K5(CN2)2Br (space group I4/mmm) was studied in derived from HSE06, and from the study of self-trapping (r²SCAN+rVV10, with the carrier's self-interaction removed), with any spin-orbit correction, where its calculated band gap (including any spin-orbit correction) minus the self-trapped hole level depth equals 2.65 eV.